Calculated properties

Mo4Co3 (space group No. 191)
functional: DFT-r2SCAN
perceptual lightness L*: 84
redness (a*): 1
colour coordinate b*: 4
C*ab: 4

ZrRuAs (space group Pnma)
functional: DFT-r2SCAN
perceptual lightness L*: 76
redness (a*): -1
colour coordinate b*: 3
C*ab: 3

Ti6NiS2 (space group No. 189)
functional: DFT-r2SCAN
perceptual lightness L*: 80
redness (a*): 1
colour coordinate b*: 5
C*ab: 5

Rb2AgCuBr4Cl2 (space group No. 139)
functional: r2SCAN+U+rVV10
perceptual lightness L*: 44
redness (a*): 0.00
colour coordinate b*: 22
C*ab: 22

Zr2InSb3 (space group No. 115)
functional: DFT-r2SCAN
perceptual lightness L*: 73
redness (a*): -1
colour coordinate b*: -5
C*ab: 5

LaNi2AsP (space group No. 129)
functional: DFT-r2SCAN
perceptual lightness L*: 73
redness (a*): -1
colour coordinate b*: -1
C*ab: 1

SrIrIn5 (space group No. 123)
functional: DFT-r2SCAN
perceptual lightness L*: 83
redness (a*): 0.00
colour coordinate b*: 2
C*ab: 2

CoPdAl2 (space group No. 123)
functional: DFT-r2SCAN
perceptual lightness L*: 65
redness (a*): 3
colour coordinate b*: -2
C*ab: 4

La2Ir4CuAs3 (space group No. 115)
functional: DFT-r2SCAN
perceptual lightness L*: 75
redness (a*): 0.00
colour coordinate b*: 4
C*ab: 4

BaSrPt2 (space group Amm2)
functional: DFT-r2SCAN
perceptual lightness L*: 71
redness (a*): 0.00
colour coordinate b*: -3
C*ab: 3

Ag2ZnIn (space group P4mm)
functional: DFT-r2SCAN
perceptual lightness L*: 89
redness (a*): 0.00
colour coordinate b*: 0.00
C*ab: 0.00

Mg2In3Ga2 (space group No. 2)
functional: DFT-r2SCAN
perceptual lightness L*: 91
redness (a*): 0.00
colour coordinate b*: -1
C*ab: 1